First-principles data

Ca2RhSnO6 (P21/c)
functional: DFT-r2SCAN
maximum sphere-projected spin moment: 0.50 μB
ΔE (lowest non-altermagnetic order minus lowest altermagnetic order): -10 meV per magnetic atom

Ca3Co2Te2O12 (#1)
functional: r2SCAN+U
maximum sphere-projected spin moment: 2.97 μB

GaTiSe3 (#62)
functional: r2SCAN+rVV10
maximum sphere-projected spin moment: 0.71 μB
average spin splitting within 1 eV below the valence band maximum: 0.012 eV
mean spin splitting ⟨ΔEs⟩ of the empty bands (lowest 1 eV): 0.011 eV
ΔE (lowest non-altermagnetic order minus lowest altermagnetic order): 7.3 meV per magnetic atom

Co6ZnGa5 (Cmmm)
functional: DFT-r2SCAN
maximum sphere-projected spin moment: 0.87 μB

ScZrIn (#194)
functional: DFT-r2SCAN
maximum sphere-projected spin moment: 0.73 μB
ΔE (lowest non-altermagnetic order minus lowest altermagnetic order): -42 meV per magnetic atom

Zr3CoRh2 (#65)
functional: DFT-r2SCAN
maximum sphere-projected spin moment: 1.67 μB

NaBa4Am3O12 (#229)
functional: DFT-r2SCAN
maximum sphere-projected spin moment: 3.76 μB

Ni2Pt9Ag (P4/mmm)
functional: DFT-r2SCAN
maximum sphere-projected spin moment: 1.08 μB

MnRu (#62)
functional: DFT-r2SCAN
maximum sphere-projected spin moment: 3.45 μB
ΔE (lowest non-altermagnetic order minus lowest altermagnetic order): -103 meV per magnetic atom

Hf3CoSi3 (#12)
functional: DFT-r2SCAN
maximum sphere-projected spin moment: 0.80 μB

CaMn(SO4)2 (#164)
functional: r2SCAN+U
maximum sphere-projected spin moment: 4.29 μB